| compound | symmetry | functional | reflectance dip wavelength [nm] | dip reflectivity R_dip [%] |
|---|---|---|---|---|
| Ir3Mg2Ta | Cmmm | r²SCAN | 410 | 46 |
| MgMoRh6 | P4/mmm | r²SCAN | 720 | 68 |
| Ge3Hf5P | P63/mcm | r²SCAN | 610 | 49 |
| SrCaZnSi3 | Fmmm | r²SCAN | 620 | 28 |
| Ba2BiCu4Sb3 | P-4m2 | r²SCAN | 690 | 33 |
| Ba2Zn2GeSi | P-6m2 | r²SCAN | 460 | 34 |
| Y6SbAs2S3 | C2/m | r²SCAN | 720 | 14 |
| SbSe6Zr2 | C2/m | r2SCAN+rVV10 | 570 | 29 |